Q: What does r2SCAN+rVV10 give for BL MgCl<sub>2</sub> (SG #164) (remark: this method failed a lab check: normal stiffness)?
A: The out-of-plane interlayer force constant per unit area is 40.9 GPa/nm.

Task: estimate the r2SCAN+rVV10 result for bilayer GeAs<sub>2</sub> (remark: this method failed a lab check: normal stiffness).
Answer: out-of-plane interlayer force constant per unit area 50.1 GPa/nm